| Crystal | Symmetry | System | Method | Work function φ [eV] |
|---|---|---|---|---|
| tetragonal Tl4AuDy5 (105) | P4/mmm, #123 | - | PBEsol | 3.77 |
| Y4Mg3Co2 | P2/m | (001) surface | r2SCAN+rVV10 | 3.47 |
| rhombohedral TaHf3C4 (01-12) | R-3m, #166 | top layer half a layer of Hf, then 2 C | r²SCAN | 2.49 |
| tetragonal Cu2Zr2Si2AsP (100) | P4mm, #99 | top layer ZrCuSiAs, then ZrCuSiP | r²SCAN | 4.53 |
| Ba3Cu4As4 | C2/m | (41-1) surface | r²SCAN | 3.33 |
| tetragonal FeNb2B2 (310) | P4/mbm, #127 | - | r²SCAN | 4.26 |
| monoclinic YBa5O6 (10-1) | C2/m, #12 | - | r2SCAN+rVV10 | 2.61 |
| orthorhombic Hg2CuTe3 (010) | Imm2, #44 | - | r2SCAN+rVV10 | 5.39 |
| LaPd4Ag | Cmmm | (010) surface | r²SCAN | 3.06 |
| orthorhombic Cu2Zr2Si3 (112) | Cmcm, #63 | - | r²SCAN | 4.29 |